Simulation summary

- LiGaAs2O7 in C2, monoclinic, valence-band holes: r2SCAN + spin-orbit coupling Seebeck coefficient α for a doping density of 1e+18/cm³ at 600 K 793 μV/K, Seebeck coefficient α for a doping density of 1e+19/cm³ at 600 K 595 μV/K, Seebeck coefficient α for a doping density of 1e+20/cm³ at 600 K 397 μV/K, Seebeck coefficient α for a doping density of 1e+21/cm³ at 600 K 204 μV/K
- Ba2SiTe4 in P21/m, monoclinic, n-type conduction: r2SCAN + spin-orbit coupling Seebeck coefficient α for a doping density of 1e+18/cm³ at 600 K -602 μV/K, Seebeck coefficient α for a doping density of 1e+19/cm³ at 600 K -404 μV/K, Seebeck coefficient α for a doping density of 1e+20/cm³ at 600 K -209 μV/K, Seebeck coefficient α for a doping density of 1e+21/cm³ at 600 K -56 μV/K
- Sr2CaP2 in Cmc21, orthorhombic, valence-band holes: HSE06 + spin-orbit coupling Seebeck coefficient α for a doping density of 1e+18/cm³ at 600 K 629 μV/K, Seebeck coefficient α for a doping density of 1e+19/cm³ at 600 K 431 μV/K, Seebeck coefficient α for a doping density of 1e+20/cm³ at 600 K 241 μV/K, Seebeck coefficient α for a doping density of 1e+21/cm³ at 600 K 84 μV/K
- TmBi in Fm-3m, holes: HSE06 Seebeck coefficient α for a doping density of 1e+18/cm³ at 600 K -11 μV/K, Seebeck coefficient α for a doping density of 1e+19/cm³ at 600 K -11 μV/K, Seebeck coefficient α for a doping density of 1e+20/cm³ at 600 K -9 μV/K, Seebeck coefficient α for a doping density of 1e+21/cm³ at 600 K 11 μV/K
- GaGeF5 in Immm, orthorhombic, valence-band holes: r2SCAN + spin-orbit coupling Seebeck coefficient α for a doping density of 1e+18/cm³ at 600 K 748 μV/K, Seebeck coefficient α for a doping density of 1e+19/cm³ at 600 K 550 μV/K, Seebeck coefficient α for a doping density of 1e+20/cm³ at 600 K 352 μV/K, Seebeck coefficient α for a doping density of 1e+21/cm³ at 600 K 163 μV/K
- SrLu2O4 (strontium lutetium oxide) in Cmcm, orthorhombic, n-type conduction: HSE06 + spin-orbit coupling Seebeck coefficient α for a doping density of 1e+18/cm³ at 600 K -534 μV/K, Seebeck coefficient α for a doping density of 1e+19/cm³ at 600 K -337 μV/K, Seebeck coefficient α for a doping density of 1e+20/cm³ at 600 K -155 μV/K, Seebeck coefficient α for a doping density of 1e+21/cm³ at 600 K -42 μV/K
- Sr3AgSbO6 in R-3c, holes: r2SCAN + spin-orbit coupling (remark: The holes are so heavy that they may hop rather than move in bands, which the calculation assumes) Seebeck coefficient α for a doping density of 1e+18/cm³ at 600 K 799 μV/K, Seebeck coefficient α for a doping density of 1e+19/cm³ at 600 K 600 μV/K, Seebeck coefficient α for a doping density of 1e+20/cm³ at 600 K 402 μV/K, Seebeck coefficient α for a doping density of 1e+21/cm³ at 600 K 203 μV/K
- Ca3AsN in Pm-3m, holes: HSE06 + spin-orbit coupling Seebeck coefficient α for a doping density of 1e+18/cm³ at 600 K 508 μV/K, Seebeck coefficient α for a doping density of 1e+19/cm³ at 600 K 314 μV/K, Seebeck coefficient α for a doping density of 1e+20/cm³ at 600 K 150 μV/K, Seebeck coefficient α for a doping density of 1e+21/cm³ at 600 K 56 μV/K
- Sr2La2MgTi3O12 in P1, triclinic, valence-band holes: HSE06 + spin-orbit coupling Seebeck coefficient α for a doping density of 1e+18/cm³ at 600 K 750 μV/K, Seebeck coefficient α for a doping density of 1e+19/cm³ at 600 K 552 μV/K, Seebeck coefficient α for a doping density of 1e+20/cm³ at 600 K 356 μV/K, Seebeck coefficient α for a doping density of 1e+21/cm³ at 600 K 176 μV/K
- Cu2ZrTe2Se in C2/m, monoclinic, n-type conduction: HSE06 + spin-orbit coupling Seebeck coefficient α for a doping density of 1e+18/cm³ at 600 K -537 μV/K, Seebeck coefficient α for a doping density of 1e+19/cm³ at 600 K -393 μV/K, Seebeck coefficient α for a doping density of 1e+20/cm³ at 600 K -201 μV/K, Seebeck coefficient α for a doping density of 1e+21/cm³ at 600 K -42 μV/K
- BaY6Si3B6O24F2 in P3m1, electrons: r2SCAN + spin-orbit coupling Seebeck coefficient α for a doping density of 1e+18/cm³ at 600 K -591 μV/K, Seebeck coefficient α for a doping density of 1e+19/cm³ at 600 K -394 μV/K, Seebeck coefficient α for a doping density of 1e+20/cm³ at 600 K -206 μV/K, Seebeck coefficient α for a doping density of 1e+21/cm³ at 600 K -67 μV/K
- Ba3CdTa2O9 in P-3m1, electrons: HSE06 + spin-orbit coupling Seebeck coefficient α for a doping density of 1e+18/cm³ at 600 K -650 μV/K, Seebeck coefficient α for a doping density of 1e+19/cm³ at 600 K -453 μV/K, Seebeck coefficient α for a doping density of 1e+20/cm³ at 600 K -268 μV/K, Seebeck coefficient α for a doping density of 1e+21/cm³ at 600 K -139 μV/K
- Al5C3N in P63/mmc, hexagonal, n-type conduction: r2SCAN + spin-orbit coupling Seebeck coefficient α for a doping density of 1e+18/cm³ at 600 K -570 μV/K, Seebeck coefficient α for a doping density of 1e+19/cm³ at 600 K -373 μV/K, Seebeck coefficient α for a doping density of 1e+20/cm³ at 600 K -188 μV/K, Seebeck coefficient α for a doping density of 1e+21/cm³ at 600 K -54 μV/K
- BeP2 (beryllium diphosphide) in C2/c, monoclinic, valence-band holes: HSE06 + spin-orbit coupling Seebeck coefficient α for a doping density of 1e+18/cm³ at 600 K 593 μV/K, Seebeck coefficient α for a doping density of 1e+19/cm³ at 600 K 396 μV/K, Seebeck coefficient α for a doping density of 1e+20/cm³ at 600 K 212 μV/K, Seebeck coefficient α for a doping density of 1e+21/cm³ at 600 K 83 μV/K
- Ca3In2As4 in Pnnm, orthorhombic, valence-band holes: HSE06 + spin-orbit coupling Seebeck coefficient α for a doping density of 1e+18/cm³ at 600 K 445 μV/K, Seebeck coefficient α for a doping density of 1e+19/cm³ at 600 K 256 μV/K, Seebeck coefficient α for a doping density of 1e+20/cm³ at 600 K 116 μV/K, Seebeck coefficient α for a doping density of 1e+21/cm³ at 600 K 52 μV/K
- BaTiTeO6 in P312, trigonal, n-type conduction: HSE06 + spin-orbit coupling Seebeck coefficient α for a doping density of 1e+18/cm³ at 600 K -595 μV/K, Seebeck coefficient α for a doping density of 1e+19/cm³ at 600 K -398 μV/K, Seebeck coefficient α for a doping density of 1e+20/cm³ at 600 K -211 μV/K, Seebeck coefficient α for a doping density of 1e+21/cm³ at 600 K -65 μV/K
- BaIn2 in Imma, orthorhombic, valence-band holes: r2SCAN + spin-orbit coupling (remark: The undoped crystal's own electrons and holes change the coefficient by 10 μV/K or more up to 10²¹ per cm³ at 300 K, up to 10²¹ at 600 K and up to 10²¹ at 900 K, and the second set's often at heavier doping and lower temperature too. Those values hang on the overlap, and on giving electrons and holes the same relaxation time. r2SCAN can close a real gap. HSE06 gives these bands no gap) Seebeck coefficient α for a doping density of 1e+18/cm³ at 600 K 3 μV/K, Seebeck coefficient α for a doping density of 1e+19/cm³ at 600 K 3 μV/K, Seebeck coefficient α for a doping density of 1e+20/cm³ at 600 K 4 μV/K, Seebeck coefficient α for a doping density of 1e+21/cm³ at 600 K 16 μV/K
- RhNb3(PO4)6 in R3, rhombohedral, n-type conduction: r2SCAN + spin-orbit coupling (remark: The electrons are so heavy that they may hop rather than move in bands, which the calculation assumes) Seebeck coefficient α for a doping density of 1e+18/cm³ at 600 K -769 μV/K, Seebeck coefficient α for a doping density of 1e+19/cm³ at 600 K -570 μV/K, Seebeck coefficient α for a doping density of 1e+20/cm³ at 600 K -372 μV/K, Seebeck coefficient α for a doping density of 1e+21/cm³ at 600 K -171 μV/K
- lacroixite (NaAl(PO4)F), n-type conduction: HSE06 + spin-orbit coupling Seebeck coefficient α for a doping density of 1e+18/cm³ at 600 K -487 μV/K, Seebeck coefficient α for a doping density of 1e+19/cm³ at 600 K -292 μV/K, Seebeck coefficient α for a doping density of 1e+20/cm³ at 600 K -119 μV/K
- GeSe in R-3m, electrons: HSE06 + spin-orbit coupling Seebeck coefficient α for a doping density of 1e+18/cm³ at 600 K -139 μV/K, Seebeck coefficient α for a doping density of 1e+19/cm³ at 600 K -257 μV/K, Seebeck coefficient α for a doping density of 1e+20/cm³ at 600 K -194 μV/K, Seebeck coefficient α for a doping density of 1e+21/cm³ at 600 K -68 μV/K
- OsPS in P21/c, holes: HSE06 + spin-orbit coupling Seebeck coefficient α for a doping density of 1e+18/cm³ at 600 K 757 μV/K, Seebeck coefficient α for a doping density of 1e+19/cm³ at 600 K 559 μV/K, Seebeck coefficient α for a doping density of 1e+20/cm³ at 600 K 363 μV/K, Seebeck coefficient α for a doping density of 1e+21/cm³ at 600 K 174 μV/K
- LiSr2Ge3 in Fmmm, electrons: r2SCAN + spin-orbit coupling (remark: The undoped crystal's own electrons and holes change the coefficient by 10 μV/K or more up to 10²¹ per cm³ at 300 K, up to 10²¹ at 600 K and up to 10²¹ at 900 K, and the second set's often at heavier doping and lower temperature too. Those values hang on the overlap, and on giving electrons and holes the same relaxation time. r2SCAN can close a real gap. HSE06 gives these bands no gap) Seebeck coefficient α for a doping density of 1e+18/cm³ at 600 K -19 μV/K, Seebeck coefficient α for a doping density of 1e+19/cm³ at 600 K -20 μV/K, Seebeck coefficient α for a doping density of 1e+20/cm³ at 600 K -23 μV/K, Seebeck coefficient α for a doping density of 1e+21/cm³ at 600 K -43 μV/K
- AgCuIn2Te2Se2 in C2, monoclinic, n-type conduction: r2SCAN + spin-orbit coupling (remark: The undoped crystal's own electrons and holes change the coefficient by 10 μV/K or more up to 10¹⁸ per cm³ at 600 K and up to 10¹⁹ at 900 K, and the second set's often at heavier doping and lower temperature too. Those values hang on the gap, and on giving electrons and holes the same relaxation time. r2SCAN usually makes a gap too narrow. HSE06 gives these bands a gap of 0.65 eV) Seebeck coefficient α for a doping density of 1e+18/cm³ at 600 K -138 μV/K, Seebeck coefficient α for a doping density of 1e+19/cm³ at 600 K -95 μV/K
- orthorhombic KCdF3 in Pnma, electrons: HSE06 + spin-orbit coupling Seebeck coefficient α for a doping density of 1e+18/cm³ at 600 K -492 μV/K, Seebeck coefficient α for a doping density of 1e+19/cm³ at 600 K -297 μV/K, Seebeck coefficient α for a doping density of 1e+20/cm³ at 600 K -122 μV/K